With PBE0, we obtain for a pair made of Y on the Hf site and Y on the Hf site (YHf–YHf) in monoclinic HfO2 (space group P2_1/c) a binding energy (positive if they attract) (Y_Hf(0) + Y_Hf(0) → Y_Hf–Y_Hf(0)) of 0.33 eV, a binding energy (positive if they attract) (Y_Hf(-1) + Y_Hf(0) → Y_Hf–Y_Hf(-1)) of 0.14 eV and a binding energy (positive if they attract) (Y_Hf(-1) + Y_Hf(-1) → Y_Hf–Y_Hf(-2)) of -0.19 eV.
With r²SCAN, we obtain for TiRhIr6 (space group Fm-3m) a reflectance (450 nm) of 67 %, a reflectance (550 nm) of 74 %, a reflectance (633 nm) of 70 % and a reflectance (650 nm) of 70 %.
With r²SCAN+U, we obtain for BaV2O5 (space group Pmmn) an energy above hull of 37 meV/atom and a density of 4.56 g/cm³.
With r²SCAN+rVV10, we obtain for GaTe (space group R-3m) (600 K) a cubic forces at classical thermal displacements percent of harmonic of 26, a four phonon percent of heat carrying phonons scattering of 20 and a tunnelling percent of conductivity of 1.
Calculations on MgRh2Zn2Ga2 (space group R-3m) with r²SCAN yield a quadrupole coupling size (Ga) of 39.7 MHz and a highest NQR line (Ga) of 19.9 MHz.
Calculations on CuCo2(PO4)2 (space group P-1) with r²SCAN+U yield a mean electron effective mass of 12.00 m_e.
Calculations on BaAgZnSn2 (space group I-4m2) with r²SCAN yield a permittivity at 633 nm (ε1) of 6.1 and a permittivity at 633 nm (ε2) of 17.
With r²SCAN+rVV10, we obtain for Al(OH)2Br·2H2O (space group C2/c) a field gradient Vzz (Al) of -1.48 ×10²¹ V/m², a field gradient's asymmetry (Al) of 0.50, a quadrupole coupling size (Al) of 5.25 MHz, a highest NQR line (Al) of 1.51 MHz, a field gradient Vzz (Br) of -3.01 ×10²¹ V/m² and a field gradient's asymmetry (Br) of 0.78.
Calculations on Ra2NH (space group P-3m1) with HSE yield a calculated least direct gap of 2.37 eV, a calculated band gap with spin-orbit coupling of 1.72 eV and a calculated least direct gap with spin-orbit coupling of 2.25 eV.
With r²SCAN, we obtain for FeRu5Ga4 (space group P4/mmm) (remark: metallic, and in good metals electrons carry most of the heat) a bulk over shear modulus of 2.14, a longitudinal sound speed of 5.96 km/s, a transverse sound speed of 3.20 km/s, a mean sound speed of 3.57 km/s, a Debye temperature of 448 K and a minimum lattice thermal conductivity of 1.2 W/(m K).
With r²SCAN, we obtain for SrIr4B4 (space group P4_2/n) a field gradient Vzz (Sr) of 6.45 ×10²¹ V/m², a field gradient's asymmetry (Sr) of 0.00, a quadrupole coupling size (Sr) of 47.6 MHz, a highest NQR line (Sr) of 7.93 MHz, a field gradient Vzz (B) of 1.43 ×10²¹ V/m² and a field gradient's asymmetry (B) of 0.70.
Calculations on the CdSe/AlSb heterojunction, (110) orientation, at the in-plane lattice constant of GaSb with HSE06 + SOC yield a hole barrier from the first layer into the second of -1.237 eV, a calculated first layer's gap of 1.389 eV and a calculated second layer's gap of 1.433 eV.